First-principles data

barium triselenide (BaSe₃) in P4̄2₁m, tetragonal, (101) face, top layer Se, then Ba, Se and Se; r2SCAN+rVV10; surface formation energy: 0.49 J/m^2
Pb₂SnGeS₄ in R3m, rhombohedral, (011̄5) face; DFT (r2SCAN); surface formation energy: 0.17 J/m^2
delta′-strontium metasilicate in P2₁/c, monoclinic, (011) face; DFT (r2SCAN); surface formation energy: 0.93 J/m^2
TiMnRhCo in F-43m, (110) surface, 4.2 Å film; BEEF-vdW (remark: doubtful: it includes the strain energy of another functional's geometry); surface formation energy: 1.99 J/m^2
Bi2Sn3Se6 in R-3m, (0001) surface; r2SCAN+rVV10; surface formation energy: 0.15 J/m^2
Rb₂TeF₇ in C2/c, monoclinic, (101̄) face; DFT (r2SCAN) (remark: perhaps lowered by a distortion); surface formation energy: 0.12 J/m^2
Cs2AgNbS4 in Fddd, (011) surface; DFT (r2SCAN); surface formation energy: 0.13 J/m^2
ZrPd7As2 in I4/mmm, (100) surface, 6.1 Å film; vdW-DF2 (remark: doubtful: it includes the strain energy of another functional's geometry); surface formation energy: 0.92 J/m^2
TbIrSi in Pnma, orthorhombic, (101) face, top layer Tb₂Si, then Ir; DFT (r2SCAN); surface formation energy: 1.27 J/m^2
KBi2CuS4 in Cmc21, (100) surface, ending in half a plane of KBi2CuS4 over KBi2CuS4; DFT (r2SCAN); surface formation energy: 0.37 J/m^2
cesium orthotitanate (Cs₄TiO₄) in P1̄, triclinic, (011) face; DFT (r2SCAN) (remark: perhaps lowered by a distortion); surface formation energy: 0.22 J/m^2
dicopper trioxide (Cu₂O₃) in R3̄c, rhombohedral, (101̄4) face; r2SCAN+U; surface formation energy: 0.75 J/m^2
Cs₂Te₃ in Cmc2₁, orthorhombic, (221) face; DFT (r2SCAN); surface formation energy: 0.16 J/m^2
Cd₂GeTe₄ in P4̄2m, tetragonal, (221) face; r2SCAN+rVV10 (remark: may be polar); surface formation energy: 0.47 J/m^2
Mg₄ZnSe₅ in P2₁, monoclinic, (301) face; DFT (r2SCAN); surface formation energy: 0.48 J/m^2
Ir₃Rh in P6₃/mmc, hexagonal, (0001) face, film thickness 6.6 Å; DFT (r2SCAN); surface formation energy: 2.49 J/m^2
Bi₃In₃Se₈ in R3̄m, rhombohedral, (0001) face; r2SCAN+rVV10; surface formation energy: 0.24 J/m^2
Tl₂Cu₂SnTe₄ in Fmm2, orthorhombic, (110) face; r2SCAN+rVV10; surface formation energy: 0.33 J/m^2
KAgC₂ in P4/mmm, tetragonal, (110) face, film thickness 14.9 Å; r2SCAN+rVV10; surface formation energy: 0.25 J/m^2
cubic BTO, (110) face, top layer a half-occupied layer of O, then BaTiO; DFT (r2SCAN); surface formation energy: 1.11 J/m^2
La₂ZrS₅ in Pnma, orthorhombic, (100) face, top layer S, then S and 2 La; DFT (r2SCAN); surface formation energy: 0.91 J/m^2
LiRuO2 in Pnnm, (301) surface, ending in LiRuO2 over LiRuO2; DFT (r2SCAN); surface formation energy: 1.76 J/m^2
elpasolite K₂NaFeF₆, (110) face; DFT (r2SCAN); surface formation energy: 0.50 J/m^2
ReB2-type tungsten diboride, (101̄0) face, film thickness 10.1 Å; WC (remark: doubtful: it includes the strain energy of another functional's geometry); surface formation energy: 3.39 J/m^2
Ni3Al in Pmmn, (100) surface, 8.1 Å film; DFT-LDA (remark: doubtful: it includes the strain energy of another functional's geometry); surface formation energy: 2.33 J/m^2
zinc(II) selenide (ZnSe) in R3m, rhombohedral, (112̄0) face, film thickness 4.0 Å; DFT (PBEsol); surface formation energy: 0.33 J/m^2; vs measured: ZnSe (F-43m): surface energy 0.6 J/m² ((110) face, fracture energy, fracture experiments)
lutetium borate (LuBO₃) in Cmcm, orthorhombic, (010) face; DFT (r2SCAN); surface formation energy: 1.02 J/m^2
triiron silicide (Fe₃Si) in Pm3̄n, cubic, (111) face; DFT (r2SCAN); surface formation energy: 2.21 J/m^2
URh₂Ge₂ in P4/nmm, tetragonal, (100) face, film thickness 4.1 Å; DFT (PBEsol) (remark: not the ground state); surface formation energy: 1.36 J/m^2
PbBiO2I in Cmcm, (010) surface; DFT (r2SCAN); surface formation energy: 0.25 J/m^2
NiCu5Al4 in Cm, (010) surface, 6.1 Å film; DFT (r2SCAN); surface formation energy: 1.55 J/m^2
IrAlSi in Pnma, orthorhombic, (101) face; DFT (r2SCAN); surface formation energy: 1.00 J/m^2